DFT results

| Formula | Symmetry | Functional | Result |
|---|---|---|---|
| BaCaMgF6 | P-31c | r²SCAN | field gradient Vzz (F) 2.07 ×10²¹ V/m²; field gradient's asymmetry (F) 0.64 |
| BaPt2P3 | P21/c | r²SCAN | field gradient Vzz (Ba) -13.9 ×10²¹ V/m²; field gradient's asymmetry (Ba) 0.33; quadrupole coupling size (Ba) 79.1 MHz; highest NQR line (Ba) 40.3 MHz |
| WLiFrO<sub>4</sub> | I-4, no. 82 | r2SCAN+U | field gradient Vzz (W) 0.086 ×10²¹ V/m²; field gradient's asymmetry (W) 0.00; field gradient Vzz (O) 1.10 ×10²¹ V/m²; field gradient's asymmetry (O) 0.14; quadrupole coupling size (O) 0.680 MHz; highest NQR line (O) 0.203 MHz |
| Pt3Cu | Cmmm | r²SCAN | field gradient Vzz (Cu) -1.44 ×10²¹ V/m²; field gradient's asymmetry (Cu) 0.56; quadrupole coupling size (Cu) 7.66 MHz; highest NQR line (Cu) 4.03 MHz |